Simulation summary

Within r2SCAN+rVV10, Mo5NiP2 (space group P-4) is found to have a density of 9.04 g/cm³, an energy above competing phases of 27 meV/atom, a cohesive energy of 5.64 eV/atom and a states at Fermi level of 0.63 per eV per atom. An isolated Si solute atom in CsCl-type TiRe was studied in r²SCAN (remark: it replaces Re), where its heat of solution at saturation equals 0.09 eV and its change of volume equals -0.2 Å³ per solute atom. Within r2SCAN+rVV10 with HSE06 band edges, K_{Ba} in BaHgSe2 (space group Pmc21, orthorhombic) (2a site, fractional coordinates 0, 0.39, 0.32, growth limit where the defect forms most readily) is found to have a formation energy with Fermi level in mid gap of 0.04 eV. beta-Mn2V2O7 (space group C2/m) was studied in r2SCAN+U, where its mean spins with what they induce (Mn) equals 5 μB.